formula  space group  case  theory  remark  result  measured
CuAu-ordered copper gallium disulfide  P-4m2, no. 115  -  LDA  -  mean electron effective mass 0.13 m_e  CuGaS2 (I-42d): electron mass 0.13 m_e (phase-shift-difference)
gadolinium digermanate  P1, no. 1  -  r2SCAN and HSE06  signs depend on the cell's orientation  piezoelectric strain coefficient (d21) 0.0 pC/N; piezoelectric strain coefficient (d22) -3.6 pC/N; piezoelectric strain coefficient (d23) 4.4 pC/N; piezoelectric strain coefficient (d24) -2.5 pC/N; piezoelectric strain coefficient (d25) -1.1 pC/N; piezoelectric strain coefficient (d26) 5.6 pC/N  -
Ca2CoRhO6 (calcium cobalt rhodium oxide)  P-1, no. 2  -  r2SCAN+U  -  field gradient Vzz (Ca) -2.66 ×10²¹ V/m²; field gradient's asymmetry (Ca) 0.44; quadrupole coupling size (Ca) 2.63 MHz; highest NQR line (Ca) 0.552 MHz; field gradient Vzz (Co) 14.2 ×10²¹ V/m²; field gradient's asymmetry (Co) 0.05  -
LaPd4Si12 (lanthanum palladium silicide)  Im-3, no. 204  -  r2SCAN  -  unscreened plasma energy of free electrons 3.89 eV; lowest plasmon 16.80 eV; sunlight absorbed by an opaque piece 38 %; daylight through a 10 nm film 21 %; mean interband ε2 from 800 to 2500 nm 48  -
Rb2TlNpCl6 (rubidium thallium neptunium chloride)  P21/c, no. 14  -  r2SCAN+U  -  net magnetic moment 0.4 μB/atom  -
Cr3Ni intermetallic  Cmmm, no. 65  -  r2SCAN  -  states at the Fermi level per eV per atom of its element (Cr 3d) 0.44; states at the Fermi level per eV per atom of its element (Ni 3d) 1.07  -
MgHgTe2  R3m  -  r2SCAN+rVV10  -  gap slope with pressure 66.7 meV/GPa; calculated gap slope with log volume -2.71 eV; calculated least direct gap slope with log volume -2.71 eV; hydrostatic bulk modulus 40.6 GPa  -
TlHoS2  R-3m  -  r2SCAN+rVV10  -  isochoric specific heat at 298 K 0.218 J/(g K)  -
U2Rb3O5F2  Cmcm, no. 63  -  r2SCAN+U shifted to the HSE06 gap  -  refractive index at 589 nm (along a) 1.90; refractive index at 589 nm (along b) 1.81; refractive index at 589 nm (along c) 1.91  -
Rb2CoPdO4 (rubidium cobalt palladium oxide)  Amm2, no. 38  -  HSE06  -  sizes of the largest moments within atomic spheres (Co) 2.12 μB; sizes of the largest moments within atomic spheres (O) 0.17 μB  -
tetragonal yttrium orthotantalate  I41/a, no. 88  Cl replacing O  HSE06  further charges may be stable  transition level above valence band (+1/0) 4.73 eV; transition level below conduction band (+1/0) 1.33 eV; transition level above valence band (0/-1) 4.75 eV; transition level below conduction band (0/-1) 1.31 eV  -
WNiPt3 intermetallic  Cm, no. 8  -  PBEsol  -  formation energy -0.3 eV/atom  -
C16H14F6N4O6S2Te2  P-1  -  r2SCAN+rVV10  -  electrons per atom (filled shells, S 3p) 1.4; band centre from the valence band top (filled shells, S 3p) -6.31 eV; electrons per atom (filled shells, F 2p) 5.1; band centre from the valence band top (filled shells, F 2p) -6.13 eV  -
MgZrPt6 intermetallic  P4/mmm, no. 123  -  r2SCAN  -  absorption of a small sphere in water (400 to 700 nm) 8.3 μm²/μm³; absorption of a small sphere in water (700 to 1350 nm) 3.9 μm²/μm³  -
gallium(II) telluride  R3m, no. 160  -  r2SCAN  signs depend on the cell's orientation  second-harmonic coefficient (d22) 54.8 pm/V; second-harmonic coefficient (d33) -13.5 pm/V; second-harmonic coefficient (d31) -5.17 pm/V  -
LiNaGa2S4 (lithium sodium gallium sulfide)  I-4, no. 82  -  optB86b-vdW  -  hole mass (harmonic mean over directions) 0.693 m_e  -